DFT results

Calculations on Ge3P4 [#215] with r2SCAN yield an average vibrational frequency of the germanium atoms of 188 cm-1 and an average vibrational frequency of the phosphorus atoms of 280 cm-1.
Calculations on CI4 [#15] (external pressure of 8 GPa) with RS-DDH yield a calculated bandgap energy of 1.12 eV.
With r2SCAN, we obtain for Sc2Co5AlB2 [#127] a Sc 3d PDOS at EF (states/eV/Sc atom) of 0.23, a Co 3d PDOS at EF (states/eV/Co atom) of 0.24, an Al 3p PDOS at EF (states/eV/Al atom) of 0.069 and a B 2p PDOS at EF (states/eV/B atom) of 0.10.
Calculations on Gd2GeO5 [#62] with r2SCAN yield a r.m.s. amplitude of vibration of oxygen parallel to the a axis at 298 K of 0.081 Å, a b-axis RMS displacement of O at 298 K of 0.073 Å and a root-mean-square displacement of oxygen along the c axis at 298 K of 0.084 Å.
With r2SCAN+rVV10, we obtain for C12H12F6N4Si [#2] an effective mass of electrons of 2.70 m_e.
Calculations on LuMnRh2 [#225] with r2SCAN yield a local magnetic moment on Lu of -0.08 μB, a local magnetic moment on Mn of 4.06 μB and a local magnetic moment on Rh of 0.39 μB.
With r2SCAN, we obtain for Cu2MgSnSe4 [#82] a bulk modulus K of 59 GPa.
Calculations on FeAl2SnO6 [#1] with r2SCAN+U yield a bulk modulus K of 202 GPa.